Computed values

Ba₂Zn₂As₂O (C2/m) / r2SCAN / second-order elastic constant C46 5.3 GPa
InV₃O₈ (P1) / r2SCAN+U / second-order elastic constant C24 -2.2 GPa / second-order elastic constant C25 -0.7 GPa / second-order elastic constant C26 -6.5 GPa / second-order elastic constant C34 -6.8 GPa / second-order elastic constant C35 -0.8 GPa / second-order elastic constant C36 -3.5 GPa
Sr3Ga2P4 (C2/c) / r2SCAN / second-order elastic constant C46 2.7 GPa
Fe2C2N3H3F5 (C2/c) / r2SCAN / second-order elastic constant C11 80.0 GPa / second-order elastic constant C12 40.3 GPa / second-order elastic constant C13 49.9 GPa / second-order elastic constant C22 112 GPa / second-order elastic constant C23 46.9 GPa / second-order elastic constant C33 80.8 GPa
AgBi₃Se₅ (C2/m) / r2SCAN+rVV10 / second-order elastic constant C11 58.3 GPa / second-order elastic constant C12 34.7 GPa / second-order elastic constant C13 36.6 GPa / second-order elastic constant C22 83.4 GPa / second-order elastic constant C23 28.1 GPa / second-order elastic constant C33 76.5 GPa
TiRuSi (Pnma) / r2SCAN / second-order elastic constant C11 278 GPa / second-order elastic constant C12 105 GPa / second-order elastic constant C13 160 GPa / second-order elastic constant C22 304 GPa / second-order elastic constant C23 217 GPa / second-order elastic constant C33 313 GPa
Sc₃Ni₄P₄ (Immm) / r2SCAN / second-order elastic constant C11 289 GPa / second-order elastic constant C12 124 GPa / second-order elastic constant C13 93.0 GPa / second-order elastic constant C22 239 GPa / second-order elastic constant C23 84.9 GPa / second-order elastic constant C33 334 GPa
Mg₂ScNbN₄ (P2/m) / r2SCAN / second-order elastic constant C44 153 GPa / second-order elastic constant C55 121 GPa / second-order elastic constant C66 141 GPa / second-order elastic constant C15 24.9 GPa / second-order elastic constant C25 -26.5 GPa / second-order elastic constant C35 -31.1 GPa
SrYNiO4 (I4mm) / r2SCAN+U / second-order elastic constant C11 287 GPa / second-order elastic constant C12 51.3 GPa / second-order elastic constant C13 111 GPa / second-order elastic constant C33 271 GPa / second-order elastic constant C44 88.9 GPa / second-order elastic constant C66 71.0 GPa
NbRh₂Zn (I4/mmm) / r2SCAN / second-order elastic constant C11 285 GPa / second-order elastic constant C12 184 GPa / second-order elastic constant C13 199 GPa / second-order elastic constant C33 307 GPa / second-order elastic constant C44 108 GPa / second-order elastic constant C66 143 GPa
CoRuAl₂ (P4/mmm) / r2SCAN / second-order elastic constant C11 364 GPa / second-order elastic constant C12 91.7 GPa / second-order elastic constant C13 104 GPa / second-order elastic constant C44 143 GPa / second-order elastic constant C66 118 GPa
YSn₃S₆ (P2₁/m) / r2SCAN / second-order elastic constant C11 80.9 GPa / second-order elastic constant C12 29.7 GPa / second-order elastic constant C13 17.2 GPa / second-order elastic constant C22 106 GPa / second-order elastic constant C23 24.4 GPa / second-order elastic constant C33 40.2 GPa
Sr₃Pd₂O₆ (C2/c) / r2SCAN / second-order elastic constant C46 -2.4 GPa
BaMo2O5(SeO3)2 (Cmc21) / r2SCAN / second-order elastic constant C44 24.8 GPa / second-order elastic constant C55 39.8 GPa / second-order elastic constant C66 31.3 GPa
Ni2RhS4 (P-1) / r2SCAN / second-order elastic constant C11 205 GPa / second-order elastic constant C12 82.8 GPa / second-order elastic constant C13 80.5 GPa / second-order elastic constant C22 181 GPa / second-order elastic constant C23 70.5 GPa / second-order elastic constant C33 130 GPa
BaC2 (C2/c) / r2SCAN / second-order elastic constant C11 59.2 GPa / second-order elastic constant C12 30.9 GPa / second-order elastic constant C13 26.0 GPa / second-order elastic constant C22 53.2 GPa / second-order elastic constant C23 49.5 GPa / second-order elastic constant C33 56.4 GPa
ZrBi (Cmcm) / r2SCAN / second-order elastic constant C11 121 GPa / second-order elastic constant C12 53.0 GPa / second-order elastic constant C13 72.8 GPa / second-order elastic constant C22 171 GPa / second-order elastic constant C23 40.8 GPa / second-order elastic constant C33 182 GPa
Ca₅Rh₂Sn (I4/mcm) / r2SCAN / second-order elastic constant C11 64.8 GPa / second-order elastic constant C12 40.6 GPa / second-order elastic constant C13 26.6 GPa / second-order elastic constant C33 55.7 GPa / second-order elastic constant C44 26.9 GPa / second-order elastic constant C66 28.5 GPa
Ti₄NiRh (P4/mmm) / r2SCAN / second-order elastic constant C11 280 GPa / second-order elastic constant C12 103 GPa / second-order elastic constant C13 120 GPa / second-order elastic constant C33 218 GPa / second-order elastic constant C44 85.1 GPa / second-order elastic constant C66 65.6 GPa
CaNi₄As₂ (P4₂/mnm) / r2SCAN / second-order elastic constant C11 197 GPa / second-order elastic constant C12 99.7 GPa / second-order elastic constant C13 114 GPa / second-order elastic constant C33 233 GPa / second-order elastic constant C44 80.0 GPa / second-order elastic constant C66 77.3 GPa
Zr₂Co₂Ge₂C (C2/m) / r2SCAN / second-order elastic constant C46 -2.6 GPa
Nb₅Ga₁₃ (Cmmm) / r2SCAN / second-order elastic constant C11 263 GPa / second-order elastic constant C12 60.0 GPa / second-order elastic constant C13 115 GPa / second-order elastic constant C22 231 GPa / second-order elastic constant C23 77.7 GPa / second-order elastic constant C33 248 GPa
Ca₃Mo₂O₇ (Cc) / r2SCAN+U / second-order elastic constant C44 92.9 GPa / second-order elastic constant C55 67.7 GPa / second-order elastic constant C66 67.5 GPa / second-order elastic constant C15 6.3 GPa / second-order elastic constant C25 -4.2 GPa / second-order elastic constant C35 -1.9 GPa
Y₂Ni₂Ag (Cmmm) / r2SCAN / second-order elastic constant C11 111 GPa / second-order elastic constant C12 67.7 GPa / second-order elastic constant C13 69.7 GPa / second-order elastic constant C22 136 GPa / second-order elastic constant C23 58.1 GPa / second-order elastic constant C33 110 GPa
Ca₄Ni₄Ga (C2/m) / r2SCAN / second-order elastic constant C11 73.0 GPa / second-order elastic constant C12 41.0 GPa / second-order elastic constant C13 39.2 GPa / second-order elastic constant C22 108 GPa / second-order elastic constant C23 42.1 GPa / second-order elastic constant C33 103 GPa
Bi6TiO8(PO4)2 (C2) / r2SCAN / second-order elastic constant C11 94.7 GPa / second-order elastic constant C12 26.0 GPa / second-order elastic constant C13 38.5 GPa / second-order elastic constant C22 153 GPa / second-order elastic constant C23 26.7 GPa / second-order elastic constant C33 133 GPa
La₁₂In₃Bi (P4/mmm) / r2SCAN / second-order elastic constant C11 57.1 GPa / second-order elastic constant C12 24.5 GPa / second-order elastic constant C13 26.3 GPa / second-order elastic constant C33 59.1 GPa / second-order elastic constant C44 27.8 GPa / second-order elastic constant C66 25.3 GPa
Rb₂TiSe₂S (P1̄) / r2SCAN+rVV10 / second-order elastic constant C11 35.0 GPa / second-order elastic constant C12 7.6 GPa / second-order elastic constant C13 7.4 GPa / second-order elastic constant C22 33.4 GPa / second-order elastic constant C23 14.6 GPa / second-order elastic constant C33 38.5 GPa
AuSbO₃ (C2/m) / r2SCAN / second-order elastic constant C11 137 GPa / second-order elastic constant C12 67.0 GPa / second-order elastic constant C13 30.5 GPa / second-order elastic constant C22 133 GPa / second-order elastic constant C23 12.6 GPa / second-order elastic constant C33 242 GPa
AgPtF₅ (C2/c) / r2SCAN / second-order elastic constant C46 2.2 GPa
V₂MoSiO₆ (P1) / r2SCAN+U / second-order elastic constant C45 -0.4 GPa / second-order elastic constant C46 -31.8 GPa / second-order elastic constant C56 15.8 GPa
YScPt₄Ga₂ (P6̄m2) / r2SCAN / second-order elastic constant C11 224 GPa / second-order elastic constant C12 143 GPa / second-order elastic constant C13 105 GPa / second-order elastic constant C33 209 GPa / second-order elastic constant C44 49.5 GPa